Computed values

Crystal; Symmetry; Method; Result
ZrTa₄Mo; #38; GGA-PBEsol; "unit-cell volume 213.6 Å³; number of atoms in the cell 12"
MoVS₄; #187; optB88-vdW; "unit cell volume (6 atoms) 108.2 Å³; volume per atom 18.03 Å³"
In₄GaN₄As; #119; GFN1-xTB (tight binding); "cell volume V (Z = 2) 357.5 Å³; volume per atom 17.88 Å³"
LiNb3O8; P21/c; r2SCAN meta-GGA; "cell volume 550.9 Å³; number of atoms in the cell 48"
Ti₃N₃Br₂Cl; #25; r2SCAN+D3; unit cell volume (18 atoms) 317.5 Å³
ZrN (zirconium(III) nitride); #194; GGA-PBE; unit cell volume (4 atoms) 48.49 Å³
MoFe₂Pt₃; #123; EAM (force field); "cell volume V 82.78 Å³; number of atoms in the cell 6"
InGa₆P₂Sb₅; #160; MACE-MPA-0 (machine-learned potential); cell volume (hexagonal axes, Z = 3) 1174 Å³